Computed values

r2SCAN+U predicts that NaBaFeIrO6 in R3 has a magnetic moment per atom of 0.00 μ_B/atom.
PET-OMAD-S (machine-learned potential) predicts that D022 NbAl3 in I4/mmm has a bulk modulus B of 115 GPa.